Calculated properties

Within r²SCAN, orthorhombic Au1 Sr2 (No. 58) (+2.4% equibiaxial strain in (010)) is found to have a lowest Γ-point phonon frequency excluding acoustic modes (imaginary reported as negative) of 18.29 cm^-1.

trigonal Al8 Hf1 Sc3 (No. 156) was studied in MACE-MPA-0 (machine-learned potential), where its lowest Γ-point phonon frequency excluding acoustic modes (imaginary reported as negative) equals 96.50 cm^-1.

tetragonal In1 Rh2 Zn1 (No. 123) (+2% equibiaxial strain in (110)) was studied in HSE, where its lowest Γ-point phonon frequency excluding acoustic modes (imaginary reported as negative) equals 115.8 cm^-1.

rhombohedral Cd1 S3 Se2 Zn4 (No. 160) was studied in PET-OMAD-S (machine-learned potential), where its lowest Γ-point phonon frequency excluding acoustic modes (imaginary reported as negative) equals 31.97 cm^-1, its lattice thermal conductivity at 300 K, averaged over x, y and z equals 5.481 W/m-K, its lattice thermal conductivity perpendicular to the c axis at 300 K equals 6.345 W/m-K, its lattice contribution to the c-axis thermal conductivity at 300 K equals 3.751 W/m-K and its Tr(κ_L)/3 at 300 K with zero isotopic mass variance equals 5.665 W/m-K.

Within GFN1-xTB (tight binding), rocksalt gallium(III) nitride (+1.5% equibiaxial strain in (110)) is found to have a lowest Γ-point phonon frequency excluding acoustic modes (imaginary reported as negative) of -55.72 cm^-1.

Within MACE-MPA-0 (machine-learned potential), tetragonal Ag1 Mg1 Sc4 (No. 123) is found to have a lowest Γ-point phonon frequency excluding acoustic modes (imaginary reported as negative) of 80.37 cm^-1.

Within CHGNet 0.3.0 (machine-learned potential), rhombohedral Mn (manganese metal) (No. 166) (under 15 GPa) is found to have a lowest Γ-point phonon frequency excluding acoustic modes (imaginary reported as negative) of 80.93 cm^-1.

Within PBE0, CsCl-type KH (Pm-3m) (+2.4% biaxial strain in the (001) plane, other dimensions held) is found to have a lowest Γ-point phonon frequency excluding acoustic modes (imaginary reported as negative) of 342.5 cm^-1.

Within vdW-DF-cx, WNi2 (Immm) is found to have a lowest Γ-point phonon frequency excluding acoustic modes (imaginary reported as negative) of 133.0 cm^-1.

Er3As2S (P-3m1) (on the lattice of Sc3As2S) was studied in SevenNet-l3i5 (machine-learned potential), where its lowest Γ-point phonon frequency excluding acoustic modes (imaginary reported as negative) equals 89.91 cm^-1.

Within r²SCAN, tetragonal Cl1 Cs4 I4 Tl1 (No. 79) (-0.8% [100] uniaxial strain) is found to have a lowest Γ-point phonon frequency excluding acoustic modes (imaginary reported as negative) of 22.62 cm^-1.

Within rVV10, monoclinic Ni1 Pd1 Te4 (No. 10) (under +2.25% shear between [001] and [010]) is found to have a lowest Γ-point phonon frequency excluding acoustic modes (imaginary reported as negative) of 64.23 cm^-1.

orthorhombic O3 Pt1 Sr1 (No. 74) (under biaxial strain of +2% in the (100) plane, other dimensions fixed) was studied in MACE-MPA-0 (machine-learned potential), where its lowest Γ-point phonon frequency excluding acoustic modes (imaginary reported as negative) equals 60.07 cm^-1.

cubic La3 Ru1 Sb1 (No. 221) was studied in MACE-MPA-0 (machine-learned potential), where its lowest Γ-point phonon frequency excluding acoustic modes (imaginary reported as negative) equals 15.15 cm^-1.

ScZr5 (P-62m) was studied in PET-OMAD-S (machine-learned potential), where its lowest Γ-point phonon frequency excluding acoustic modes (imaginary reported as negative) equals 88.28 cm^-1.

Ba2SrNSb (P4/mmm) (on the lattice of Ba2SrNBi) was studied in r²SCAN, where its lowest Γ-point phonon frequency excluding acoustic modes (imaginary reported as negative) equals -37.86 cm^-1.